First-principles data

DFT-PBEsol run on tetragonal Ti5Te4 (I4/m, #87) finished: total magnetic moment = 0.00 μB/formula unit